| Formula | Symmetry | Functional | Volume per atom [A^3/atom] |
|---|---|---|---|
| CaMg2Pt | Pnma | GGA-PBEsol | 21.9 |
| LiYCoH5 | P4/nmm | r²SCAN | 9.5 |